First-principles data

- NaCrSe₂ [R3̄m]: PBEsol+U volume of the conventional unit cell (hexagonal axes, 12 atoms) 249.1 Å³
- GaCl₃ (gallium trichloride) [C2/m]: r2SCANh cell volume V 497.1 Å³, number of atoms in the cell 16
- Sr2LaSbO6 [C2/m]: DFT-r2SCAN conventional cell volume (20 atoms) 303.8 Å³
- YP (yttrium phosphide) [Fm3̄m]: DFT-PBEsol volume of the conventional unit cell (8 atoms) 175.7 Å³
- Ti2TaSi4Ge2 [C2]: DFT-r2SCAN cell volume V 264.2 Å³, number of atoms in the cell 18, volume per atom 14.68 Å³
- KGaPo₂ [I4/mcm]: r2SCAN+D3(BJ)-ATM conventional cell volume 544.5 Å³, number of formula units Z 4
- Al6P2As3Sb [Pmm2]: DFT-PBEsol volume of the unit cell 276.0 Å³, number of formula units Z 1, volume per atom 23.00 Å³
- NbCuSiSb [P4/nmm]: r2SCAN+rVV10 cell volume 135.2 Å³, number of formula units Z 2
- ZnFeO₂ [P4/mmm]: MACE-MPA-0 (machine-learned potential) volume of the unit cell 44.98 Å³, number of atoms in the cell 4
- CsCl-type ruthenium monosilicide [Pm3̄m]: r2SCANh unit cell volume (2 atoms) 24.46 Å³, volume per atom 12.23 Å³
- ZrNb₂N₃ [P3̄m1]: DFT-PBE volume of the unit cell (Z = 1) 67.42 Å³
- filled skutterudite LaRu₄Sb₁₂: DFT-PBEsol volume of the unit cell (Z = 2) 795.9 Å³
- GeBi₂Se₂Te₂ [I4̄m2]: DFT-PBE unit cell volume 445.2 Å³, number of formula units Z 2
- Rb2SnPo2 [Ibam]: optB88-vdW cell volume V 958.5 Å³, number of atoms in the cell 20, volume per atom 47.93 Å³
- ZnSe (zinc selenide) [Fm3̄m]: rev-vdW-DF2 volume of the unit cell (8 atoms) 154.2 Å³
- GeSb₂S₄ [R3m]: DFT (LDA) volume of the conventional unit cell (hexagonal axes) 452.5 Å³, number of atoms in the cell 21
- Cs₂NaPu₃O₁₂ [R3̄m]: DFT-r2SCAN unit cell volume (hexagonal axes) 983.3 Å³, number of atoms in the cell 54
- Ta₅Mo [P3̄m1]: DFT-PBEsol conventional cell volume (Z = 1) 103.2 Å³
- AsSeCl [P63mc]: r2SCAN+D3(BJ) unit cell volume (6 atoms) 143.9 Å³
- Si₉C [Imm2]: MACE-MPA-0 (machine-learned potential) volume of the conventional unit cell 364.0 Å³, number of atoms in the cell 20, volume per atom 18.20 Å³
- NbCoNiB₂ [I4̄m2]: DFT-r2SCAN volume of the unit cell (Z = 2) 95.80 Å³, volume per atom 9.580 Å³
- SnSi7 [P-43m]: PET-OMAD-S (machine-learned potential) conventional cell volume 172.5 Å³, number of formula units Z 1
- Ba2Pt3Ag6Cd8 [R-3m]: r2SCAN-L cell volume V (hexagonal axes) 1247 Å³, number of formula units Z 3, volume per atom 21.88 Å³
- scheelite-type NaO4I [I41/a]: DFT (LDA) cell volume 303.8 Å³, number of atoms in the cell 24
- Sc₄FeRu₃ [Im3̄m]: MACE-MPA-0 (machine-learned potential) volume of the conventional unit cell 262.5 Å³, number of formula units Z 2
- SnGeCO [P3m1]: DFT-r2SCAN volume of the conventional unit cell (4 atoms) 61.65 Å³
- C₅H₁₀N₂O₂ [C2/c]: r2SCAN+D3(BJ) cell volume (76 atoms) 553.6 Å³
- TiWCoPt [Pmmm]: r2SCAN+rVV10 volume of the unit cell (4 atoms) 55.48 Å³
- cubic indium germanate: DFT-r2SCAN unit-cell volume (88 atoms) 923.1 Å³
- Sc₂Se₂Te [Immm]: DFT-r2SCAN unit cell volume 270.4 Å³, number of formula units Z 2
- LiCr(PO4)F [P-1]: r2SCAN+U cell volume (Z = 2) 168.8 Å³, volume per atom 10.55 Å³
- LuMgSn₂ [P4/nmm]: DFT-HSE06 cell volume (Z = 2) 194.1 Å³, volume per atom 24.27 Å³